DFT results

Formula & Space group & System & Theory & Remark & Result & experiment \\
\hline
Tl2RuCl2Br4 (001) & #12 & t_film = 17.5 Å & HSE & - & magnetic moment per atom 0.2 μ_B/atom & - \\
bilayer with WSSe on top of MgAl2Se4 & - & - & HSE06 with r2SCAN's spin-orbit shift & - & calculated Eg(MgAl2Se4) 2.10 eV; calculated Eg(WSSe) 1.90 eV & - \\
Bi3InO6 & #148 & electron transport & r2SCAN with spin–orbit coupling & - & 300 K Seebeck coefficient when doped to 1e+18 carriers per cubic centimeter -606 μV/K; 300 K Seebeck coefficient when doped to 1e+19 carriers per cubic centimeter -408 μV/K; 300 K Seebeck coefficient when doped to 1e+20 carriers per cubic centimeter -215 μV/K; 300 K Seebeck coefficient when doped to 1e+21 carriers per cubic centimeter -80 μV/K & - \\
CaAlB3O7 & Cmme & holes & HSE06 with spin–orbit coupling & - & 600 K Seebeck coefficient when doped to 1e+18 carriers per cubic centimeter 800 μV/K; 600 K Seebeck coefficient when doped to 1e+19 carriers per cubic centimeter 602 μV/K; 600 K Seebeck coefficient when doped to 1e+20 carriers per cubic centimeter 404 μV/K; 600 K Seebeck coefficient when doped to 1e+21 carriers per cubic centimeter 204 μV/K & - \\
Sn4As3 & #166 & - & PBEsol with spin–orbit coupling & - & dimensionless electron–phonon coupling (EPC) strength λ 0.46; proportion of the total e-ph coupling strength λ carried by the three lowest-lying branches 14 %; Tc 0.55 K; anisotropic superconducting transition temperature 0.61 K; McMillan Tc 0.64 K; Tc (Allen-Dynes) 0.66 K & superconducting temperature = 1.2 K (laitakarite type) \\
La5Si2Bi2 (110) & #64 & terminated by half a layer of La over La and Si & r2SCAN+rVV10 & - & electron work function 2.9 eV & - \\
Ag3PTe4 & #31 & - & r2SCAN+rVV10 & - & shear modulus μ 12.3 GPa; Young's modulus (Y) 33.5 GPa; lateral contraction ratio ν 0.36; density 6.05 g/cm3; bulk modulus 41.0 GPa; universal elastic anisotropy index 0.30 & - \\
Zn2SiO4 & I-42m & - & MACE-MPA-0 (machine-learned potential) & - & Hill shear modulus 36.92 GPa; polycrystalline Young's modulus (Hill) 98.60 GPa; elastic stiffness c11 135.4 GPa; elastic stiffness c12 78.35 GPa; elastic stiffness c13 86.65 GPa; elastic stiffness c33 123.7 GPa & - \\
NiAs-type baria & #194 & - & r2SCAN+SOC & - & calculated direct band gap 2.899 eV & BaO (NaCl type, Fm-3m): smallest direct gap = 3.98 eV (single crystal, 2 K, direct gap at X point) \\
Mg12Cd2Zn4Ni3O21 & #8 & - & r2SCAN+U & - & largest atomic magnetic moment 1.69 μB; magnetization 0.00 T; energy of the lowest non-ferromagnetic order relative to the ferromagnetic state -28 meV per magnetic atom & - \\
Ca3Cu & #63 & - & r2SCAN+rVV10 & - & calculated band-gap energy 0.0 eV & - \\
barium zinc oxide & #62 & absolute temperature 300 K & r²SCAN & - & phonon frequency at which cumulative κ_lat reaches 50% of the total 50 cm-1; phonon frequency at which cumulative κ_lat reaches 90% of the total 117 cm-1 & - \\
C2H8ClNOSn & #2 & - & GW (G0W0@PBEsol) & - & calculated direct band gap 5.797 eV & - \\
CaSc2S3 (10-11) & #164 & terminated by half a layer of Ca over S & r²SCAN & - & electron work function 1.9 eV & - \\
Ga2Al2As3Sb & #35 & uniaxial [010] strain of +2% & r²SCAN & - & lowest zone-center optical phonon frequency (negative if imaginary) 74.24 cm-1 & - \\
Sc6O5N & Pmmm & - & r²SCAN & - & magnetic moment per atom 0.0 μ_B/atom & - \\
Gd3AlO6 & #36 & - & r²SCAN & - & bulk modulus K 147 GPa & - \\
Ba6PtCu (001) & #38 & - & r²SCAN & - & surface energy per unit area 0.3 J/m² & - \\
C12H11NO3 & Pc & - & r2SCAN+rVV10 shifted to the HSE06 gap & - & 589 nm refractive index along an indicatrix axis inclined at 32° to a 1.70; index of refraction for b-polarized light (589 nm) 1.76; index of refraction at 589 nm for light polarized 41° from the c-axis 1.97 & - \\
sodium cadmium orthophosphate & #62 & absolute temperature 300 K & r²SCAN & - & grain-interior phonon thermal conductivity parallel to a at 100 nm grain size 1.6 W m-1 K-1; lattice thermal conductivity along the b axis within a single 100 nm grain 2.5 W m-1 K-1; lattice thermal conductivity along the c axis within a single 100 nm grain 2.1 W m-1 K-1 & - \\
HoMnO3 & P63cm & - & r2SCAN+U & - & effective density of states at the valence band edge at 300 K 3.3e+20 cm⁻³; separation of the two highest valence bands in the VBM spin channel 0.00 eV; energy separation between the spin-up and spin-down valence-band maxima 0.47 eV & - \\
Rb3Ce2PuS6 & #12 & - & r2SCAN+rVV10 shifted to the HSE06 gap & - & direct absorption onset at α = 1 μm⁻¹ 2.83 eV; calculated excess of the optical onset over the energy gap 0.23 eV; direct absorption onset at α = 10 μm⁻¹ 4.42 eV; α_direct at λ = 589 nm 0.00 per μm; ideal solar cell efficiency for a 0.5 μm thick absorber with direct absorption only 4.3 % & - \\
HfMnRh4Zn2 & #123 & - & r²SCAN & - & stiffness coefficient c11 314 GPa; stiffness coefficient c12 101 GPa; stiffness coefficient c13 159 GPa; stiffness coefficient c33 261 GPa; stiffness coefficient c44 106 GPa; stiffness coefficient c66 54.7 GPa & - \\
Mn3Si2Se6 & P-31c & - & r2SCAN+rVV10 & - & density 4.76 g/cm3; energy relative to the most stable decomposition products -2 meV atom⁻¹; crystal binding energy relative to isolated atoms 4.01 eV atom⁻¹ & - \\
AuSnF6 & P-1 & - & r2SCAN+rVV10 & - & avg. Bader vol. (Au) 18.7 Å³; avg. Bader vol. (Sn) 9.4 Å³; avg. Bader vol. (F) 14.4 Å³ & - \\
Ag2InGaTe4 & #82 & - & r2SCAN+rVV10 & - & avg. Bader vol. (Ag) 25.3 Å³; avg. Bader vol. (In) 24.6 Å³; avg. Bader vol. (Ga) 18.2 Å³; avg. Bader vol. (Te) 40.2 Å³ & - \\
Hg2Cd2ZnTe5 & #5 & temperature: 900, bands: hse06, carriers: holes, doping: 19 & strained cells' stresses (r2SCAN+rVV10) & - & longitudinal modulus used as AMSET input 65 GPa & - \\
Zr2V2C3 & #12 & - & GGA-PBEsol & - & shear modulus μ 133 GPa; Young's modulus (Y) 330 GPa & - \\
orthorhombic LaAsTe(100)/cubic PbF2(111) & - & - & r2SCAN+rVV10 with HSE06 band edges & - & valence-band offset (LaAsTe minus PbF2) 4.64 eV; conduction-band offset (LaAsTe minus PbF2) -0.330 eV & - \\
C12H12Br4CuN2 & #2 & - & r2SCAN+rVV10 & - & Pugh ratio (K/G) 2.05; longitudinal sound velocity vL 2.74 km s⁻¹; S-wave velocity VS 1.49 km s⁻¹; mean acoustic wave velocity 1.66 km s⁻¹; θ_Debye 215 K; minimum lattice thermal conductivity κ_min 0.60 W m-1 K-1 & - \\
orthorhombic Ca3AsN & - & N self-interstitial, at the chemical potential limit most favorable to the defect & r2SCAN with HSE06 band edges & further charges may be stable & formation energy at the VBM for charge state +2 2.26 eV; formation energy at the VBM for charge state +1 1.84 eV; formation energy at the VBM for charge state -1 2.41 eV & - \\
TiTaAgC & #160 & - & PET-MAD-S 1.6 (machine-learned potential) & - & enthalpy of formation -0.5 eV atom⁻¹ & - \\